Simulation summary

When C13H15Cl4NO4 [P2_1, #4] is calculated with r2SCAN+rVV10, the distance to the next valence band is 0.00 eV.

When K2TlSmI6 [R3, #146] is calculated with r2SCAN+rVV10, the distance to the next valence band is 0.34 eV.

We ran r2SCAN+rVV10 on Ca3PbTe4 [Pmmm, #47] and found that its distance to the next valence band is 0.56 eV.

We ran r2SCAN+rVV10 on RbAgScBr5 [C2/c, #15] and found that its distance to the next valence band is 0.17 eV.